DFT results

crystal & space group & case & functional & remark & result \\
\hline
W7MoSe16 & P-6m2 & Se vacancy, site 6n at 0.5 0.5 0.37 & r²SCAN+rVV10 with HSE06 band edges & - & E_ZPL (hole capture, initial charge -1) 1.02 eV; reorganisation energy λ for hole capture by a centre of charge -1 0.11 eV; average vibrational quantum for hole capture by a center of charge -1 18 meV; lower bound on the HR factor for hole capture at charge -1 5.8; classical barrier height E_b for nonradiative h⁺ capture at q = -1 1.98 eV; luminescence band maximum for radiative capture of a hole by the defect with charge -1 0.91 eV \\
Ca2TiO4 & Pnma & N on O's site, site 4c at 0.05 0.25 0.72 & r²SCAN with HSE06 band edges & further charges may be stable & zero-phonon line energy E_ZPL for capture of an electron by the defect with charge 0 3.21 eV; lattice relaxation energy for electron capture by the 0 charge state 0.99 eV; average vibrational quantum for electron capture by a centre of charge 0 68 meV; lower bound to the Huang-Rhys S factor for electron capture at a centre in charge state 0 14.7; classical electron capture barrier for charge state 0 1.24 eV; luminescence peak if a centre of charge 0 captures an electron radiatively 2.22 eV \\
BaAl(BO3)F2 (barium aluminum borate difluoride) & P-62c & point defect V_{F} & r²SCAN with HSE06 band edges & further charges may be stable & E_ZPL (hole capture, initial charge 0) 6.05 eV; reorganisation energy λ for hole capture by a centre of charge 0 1.89 eV; average vibrational quantum for hole capture by a center of charge 0 61 meV; lower bound on the HR factor for hole capture at charge 0 30.9; classical barrier height E_b for nonradiative h⁺ capture at q = 0 2.29 eV; luminescence band maximum for radiative capture of a hole by the defect with charge 0 4.16 eV \\
BaH2O10V2Zn3 & R-3m & point defect Mn_{Zn} & r²SCAN with HSE06 band edges & further charges may be stable; By its imaginary polar vibration the perfect crystal would distort at 0 K, and these numbers are for the undistorted form & E_ZPL (hole capture, initial charge 0) 2.66 eV \\
InTe (indium(II) telluride) & R-3m & point defect F_{Te} & r²SCAN+rVV10 with HSE06 band edges & - & zero-phonon line energy E_ZPL for capture of an electron by the defect with charge +1 0.57 eV; lattice relaxation energy for electron capture by the +1 charge state 0.25 eV; average vibrational quantum for electron capture by a centre of charge +1 10 meV; lower bound to the Huang-Rhys S factor for electron capture at a centre in charge state +1 26.2; classical electron capture barrier for charge state +1 0.10 eV; luminescence peak if a centre of charge +1 captures an electron radiatively 0.32 eV \\
monoclinic diarsenic triselenide & P21/c & point defect Co_{i} & r²SCAN+rVV10 with HSE06 band edges & - & E_ZPL (hole capture, initial charge -1) 1.12 eV; reorganisation energy λ for hole capture by a centre of charge -1 0.26 eV; average vibrational quantum for hole capture by a center of charge -1 19 meV; lower bound on the HR factor for hole capture at charge -1 13.9; classical barrier height E_b for nonradiative h⁺ capture at q = -1 0.71 eV; luminescence band maximum for radiative capture of a hole by the defect with charge -1 0.86 eV \\
Hf3O3N2 & Cmcm & C on N's site & r²SCAN with HSE06 band edges & - & zero-phonon line energy E_ZPL for capture of an electron by the defect with charge 0 3.17 eV; lattice relaxation energy for electron capture by the 0 charge state 0.82 eV; average vibrational quantum for electron capture by a centre of charge 0 56 meV; lower bound to the Huang-Rhys S factor for electron capture at a centre in charge state 0 14.7; classical electron capture barrier for charge state 0 1.67 eV; luminescence peak if a centre of charge 0 captures an electron radiatively 2.35 eV \\
O2ScSeY & P21/m & point defect N_{Se} & r²SCAN with HSE06 band edges & further charges may be stable & zero-phonon line energy E_ZPL for capture of an electron by the defect with charge 0 2.34 eV; lattice relaxation energy for electron capture by the 0 charge state 0.79 eV; average vibrational quantum for electron capture by a centre of charge 0 35 meV; lower bound to the Huang-Rhys S factor for electron capture at a centre in charge state 0 22.6; classical electron capture barrier for charge state 0 0.75 eV; luminescence peak if a centre of charge 0 captures an electron radiatively 1.54 eV \\
CdSe2Zn & R3m & point defect F_{Se}, site 3a at 0 0 0.62 & r²SCAN+rVV10 with HSE06 band edges & - & E_ZPL (hole capture, initial charge -1) 1.14 eV; reorganisation energy λ for hole capture by a centre of charge -1 0.47 eV; average vibrational quantum for hole capture by a center of charge -1 20 meV; lower bound on the HR factor for hole capture at charge -1 23.7; classical barrier height E_b for nonradiative h⁺ capture at q = -1 0.23 eV; luminescence band maximum for radiative capture of a hole by the defect with charge -1 0.66 eV \\
Sr3B6O11F2 & P21 & F vacancy, site 2a at 0.34 0.44 0.9 & r²SCAN with HSE06 band edges & further charges may be stable & E_ZPL (hole capture, initial charge 0) 5.10 eV; reorganisation energy λ for hole capture by a centre of charge 0 1.09 eV; average vibrational quantum for hole capture by a center of charge 0 53 meV; lower bound on the HR factor for hole capture at charge 0 20.6; classical barrier height E_b for nonradiative h⁺ capture at q = 0 3.67 eV; luminescence band maximum for radiative capture of a hole by the defect with charge 0 4.01 eV \\
Na3AsS3 & P213 & S vacancy & r²SCAN with HSE06 band edges & - & E_ZPL (hole capture, initial charge 0) 1.76 eV; reorganisation energy λ for hole capture by a centre of charge 0 0.76 eV; average vibrational quantum for hole capture by a center of charge 0 31 meV; lower bound on the HR factor for hole capture at charge 0 24.5; classical barrier height E_b for nonradiative h⁺ capture at q = 0 0.33 eV; luminescence band maximum for radiative capture of a hole by the defect with charge 0 1.01 eV \\
Ag2AsO6V & P-1 & point defect Sr_{Ag}, site 2i at 0.31 0.6 0.65 & r²SCAN with HSE06 band edges & further charges may be stable & E_ZPL (hole capture, initial charge 0) 2.34 eV; reorganisation energy λ for hole capture by a centre of charge 0 0.60 eV; average vibrational quantum for hole capture by a center of charge 0 76 meV; lower bound on the HR factor for hole capture at charge 0 8.0; classical barrier height E_b for nonradiative h⁺ capture at q = 0 1.25 eV; luminescence band maximum for radiative capture of a hole by the defect with charge 0 1.74 eV \\
Na3O3Sb & I-43m & point defect F_{O} & r²SCAN with HSE06 band edges & - & zero-phonon line energy E_ZPL for capture of an electron by the defect with charge +1 2.19 eV; lattice relaxation energy for electron capture by the +1 charge state 1.10 eV; average vibrational quantum for electron capture by a centre of charge +1 38 meV; lower bound to the Huang-Rhys S factor for electron capture at a centre in charge state +1 29.2; classical electron capture barrier for charge state +1 0.27 eV; luminescence peak if a centre of charge +1 captures an electron radiatively 1.09 eV \\
LaSb3Te6 & P21/m & point defect La_{i} & r²SCAN+rVV10 with HSE06 band edges & further charges may be stable & zero-phonon line energy E_ZPL for capture of an electron by the defect with charge +2 0.61 eV; lattice relaxation energy for electron capture by the +2 charge state 0.27 eV; average vibrational quantum for electron capture by a centre of charge +2 11 meV; lower bound to the Huang-Rhys S factor for electron capture at a centre in charge state +2 25.4; classical electron capture barrier for charge state +2 0.10 eV; luminescence peak if a centre of charge +2 captures an electron radiatively 0.34 eV \\
Li4SeO5 & C2/c & Mg on Li's site, site 8f at 0.2 0.34 0.15 & r²SCAN with HSE06 band edges & - & E_ZPL (hole capture, initial charge 0) 3.44 eV; reorganisation energy λ for hole capture by a centre of charge 0 1.88 eV; average vibrational quantum for hole capture by a center of charge 0 62 meV; lower bound on the HR factor for hole capture at charge 0 30.2; classical barrier height E_b for nonradiative h⁺ capture at q = 0 0.33 eV; luminescence band maximum for radiative capture of a hole by the defect with charge 0 1.56 eV \\
rhombohedral barium metatitanate & - & point defect N_{O} & r²SCAN with HSE06 band edges & - & zero-phonon line energy E_ZPL for capture of an electron by the defect with charge 0 2.31 eV; lattice relaxation energy for electron capture by the 0 charge state 1.02 eV; average vibrational quantum for electron capture by a centre of charge 0 57 meV; lower bound to the Huang-Rhys S factor for electron capture at a centre in charge state 0 17.9; classical electron capture barrier for charge state 0 0.40 eV; luminescence peak if a centre of charge 0 captures an electron radiatively 1.29 eV \\
scheelite-type calcium molybdenum oxide & - & point defect V_{O} & DD-RSH-CAM & further charges may be stable & zero-phonon line energy E_ZPL for capture of an electron by the defect with charge +2 3.51 eV; lattice relaxation energy for electron capture by the +2 charge state 1.46 eV; average vibrational quantum for electron capture by a centre of charge +2 74 meV; lower bound to the Huang-Rhys S factor for electron capture at a centre in charge state +2 19.8; classical electron capture barrier for charge state +2 0.73 eV; luminescence peak if a centre of charge +2 captures an electron radiatively 2.06 eV \\
Hf3O8Zr & I-42m & point defect Nb_{Zr} & r²SCAN with HSE06 band edges & - & E_ZPL (hole capture, initial charge 0) 3.96 eV; reorganisation energy λ for hole capture by a centre of charge 0 1.00 eV; average vibrational quantum for hole capture by a center of charge 0 67 meV; lower bound on the HR factor for hole capture at charge 0 15.0; luminescence band maximum for radiative capture of a hole by the defect with charge 0 2.96 eV \\
anatase titanium(IV) oxide & I41/amd & point defect Al_{i} & DD-RSH-CAM & - & E_ZPL (hole capture, initial charge +2) 4.12 eV; reorganisation energy λ for hole capture by a centre of charge +2 1.13 eV; average vibrational quantum for hole capture by a center of charge +2 92 meV; lower bound on the HR factor for hole capture at charge +2 12.2; luminescence band maximum for radiative capture of a hole by the defect with charge +2 2.99 eV \\
CuInS4Si & I-4 & point defect Mg_{In} & r²SCAN with HSE06 band edges & further charges may be stable & zero-phonon line energy E_ZPL for capture of an electron by the defect with charge 0 2.20 eV; lattice relaxation energy for electron capture by the 0 charge state 0.22 eV; average vibrational quantum for electron capture by a centre of charge 0 40 meV; lower bound to the Huang-Rhys S factor for electron capture at a centre in charge state 0 5.3; classical electron capture barrier for charge state 0 4.54 eV; luminescence peak if a centre of charge 0 captures an electron radiatively 1.98 eV \\
Ge2SiO6 & C2/c & Cl on O's site, site 8f at 0.25 0.05 0.71 & r²SCAN with HSE06 band edges & - & E_ZPL (hole capture, initial charge -1) 3.47 eV \\
scheelite-type zirconium orthogermanate & - & point defect O_{i} & r²SCAN with HSE06 band edges & - & zero-phonon line energy E_ZPL for capture of an electron by the defect with charge +1 4.67 eV; lattice relaxation energy for electron capture by the +1 charge state 1.02 eV; average vibrational quantum for electron capture by a centre of charge +1 66 meV; lower bound to the Huang-Rhys S factor for electron capture at a centre in charge state +1 15.5; classical electron capture barrier for charge state +1 3.24 eV; luminescence peak if a centre of charge +1 captures an electron radiatively 3.65 eV \\
zinc-blende GeSi & F-43m & Fe on Ge's site & r²SCAN with HSE06 band edges & further charges may be stable & zero-phonon line energy E_ZPL for capture of an electron by the defect with charge 0 0.62 eV; lattice relaxation energy for electron capture by the 0 charge state 0.21 eV; average vibrational quantum for electron capture by a centre of charge 0 28 meV; lower bound to the Huang-Rhys S factor for electron capture at a centre in charge state 0 7.2; classical electron capture barrier for charge state 0 0.21 eV; luminescence peak if a centre of charge 0 captures an electron radiatively 0.42 eV \\
Ga2GeN4Zn & I-42m & point defect Li_{Zn} & r²SCAN with HSE06 band edges & further charges may be stable & zero-phonon line energy E_ZPL for capture of an electron by the defect with charge 0 2.51 eV; lattice relaxation energy for electron capture by the 0 charge state 0.66 eV; average vibrational quantum for electron capture by a centre of charge 0 56 meV; lower bound to the Huang-Rhys S factor for electron capture at a centre in charge state 0 11.9; classical electron capture barrier for charge state 0 1.29 eV; luminescence peak if a centre of charge 0 captures an electron radiatively 1.85 eV \\
Ba(NO3)Cl & Pnma & Y on Ba's site & r²SCAN with HSE06 band edges & further charges may be stable & E_ZPL (hole capture, initial charge -1) 3.52 eV; reorganisation energy λ for hole capture by a centre of charge -1 2.14 eV; luminescence band maximum for radiative capture of a hole by the defect with charge -1 1.38 eV; luminescence band width at 300 K for capture of a hole by the defect with charge -1 0.86 eV \\
SrS3 (strontium trisulfide) & P-421m & point defect P_{S}, site 2c at 0 0.5 0.19 & r²SCAN with HSE06 band edges & further charges may be stable & zero-phonon line energy E_ZPL for capture of an electron by the defect with charge 0 1.50 eV; lattice relaxation energy for electron capture by the 0 charge state 0.51 eV; average vibrational quantum for electron capture by a centre of charge 0 31 meV; lower bound to the Huang-Rhys S factor for electron capture at a centre in charge state 0 16.5; classical electron capture barrier for charge state 0 0.47 eV; luminescence peak if a centre of charge 0 captures an electron radiatively 0.98 eV \\
BeHgSe2 & Pna21 & point defect V_{Hg} & r²SCAN with HSE06 band edges & further charges may be stable & zero-phonon line energy E_ZPL for capture of an electron by the defect with charge -1 1.24 eV; lattice relaxation energy for electron capture by the -1 charge state 0.34 eV; average vibrational quantum for electron capture by a centre of charge -1 39 meV; classical electron capture barrier for charge state -1 0.60 eV; luminescence peak if a centre of charge -1 captures an electron radiatively 0.90 eV; full width at half maximum of the emission band at 300 K for electron capture at charge -1 0.34 eV \\
CaO2Zn & Pna21 & point defect O_{i} & r²SCAN with HSE06 band edges & - & E_ZPL (hole capture, initial charge -1) 1.96 eV; reorganisation energy λ for hole capture by a centre of charge -1 1.38 eV \\
CuLa3Se7Si & P63 & point defect Cr_{Cu} & r²SCAN+rVV10 with HSE06 band edges & - & zero-phonon line energy E_ZPL for capture of an electron by the defect with charge +2 1.31 eV; lattice relaxation energy for electron capture by the +2 charge state 0.48 eV; average vibrational quantum for electron capture by a centre of charge +2 16 meV; lower bound to the Huang-Rhys S factor for electron capture at a centre in charge state +2 30.4; classical electron capture barrier for charge state +2 0.35 eV; luminescence peak if a centre of charge +2 captures an electron radiatively 0.83 eV \\
Ba4SrO5 & I4/m & N on O's site, site 2b at 0 0 0.5 & r²SCAN with HSE06 band edges & - & E_ZPL (hole capture, initial charge -1) 2.25 eV; reorganisation energy λ for hole capture by a centre of charge -1 0.79 eV; average vibrational quantum for hole capture by a center of charge -1 34 meV; lower bound on the HR factor for hole capture at charge -1 22.9; classical barrier height E_b for nonradiative h⁺ capture at q = -1 0.68 eV; luminescence band maximum for radiative capture of a hole by the defect with charge -1 1.47 eV \\
Ca3Al2Si3O12 & Ia-3d & Ti on Al's site & r²SCAN with HSE06 band edges & - & E_ZPL (hole capture, initial charge 0) 4.06 eV; reorganisation energy λ for hole capture by a centre of charge 0 1.02 eV; average vibrational quantum for hole capture by a center of charge 0 96 meV; lower bound on the HR factor for hole capture at charge 0 10.6; classical barrier height E_b for nonradiative h⁺ capture at q = 0 2.25 eV; luminescence band maximum for radiative capture of a hole by the defect with charge 0 3.04 eV \\
MgZn3Se4 & I-42m & Ni on Mg's site & r²SCAN with HSE06 band edges & - & E_ZPL (hole capture, initial charge -1) 2.07 eV; reorganisation energy λ for hole capture by a centre of charge -1 0.21 eV; average vibrational quantum for hole capture by a center of charge -1 21 meV; lower bound on the HR factor for hole capture at charge -1 10.0; classical barrier height E_b for nonradiative h⁺ capture at q = -1 4.18 eV; luminescence band maximum for radiative capture of a hole by the defect with charge -1 1.87 eV \\